* BaPdGe2 in Pmmn, #59: DFT-r2SCAN ratio of the second-greatest to the greatest of the three principal plasma energies 0.90, share of sunlight that a flat surface absorbs 53 %, transmittance of daylight through a film 10 nm thick 37 %, plasmonic quality −ε1/ε2 at 633 nm 0.00, reflectance at 633 nm 42 %, contrast of the reflectance between polarisations at 633 nm 6 points
* Zr5Te4 in I4/m: DFT-r2SCAN ratio of the second-greatest to the greatest of the three principal plasma energies 1, share of sunlight that a flat surface absorbs 50 %, transmittance of daylight through a film 200 nm thick 0.00 %, plasmonic quality −ε1/ε2 at 555 nm 0.00, reflectance at 555 nm 41 %, contrast of the reflectance between polarisations at 555 nm 20 points